DFT results

HfTi$_{2}$PdNi$_{3}$P$_{4}$ (space group Pm, No. 6), +2% biaxial strain in the (001) plane, other dimensions held; MGGAC; electronic DOS in a window of about ±0.4 eV centered on the Fermi energy: 0.346 states/eV per atom
Li$_{5}$PtO$_{4}$ (space group P$\bar{1}$, No. 2); r²SCAN; E$_{f}$: -1.65 eV atom⁻¹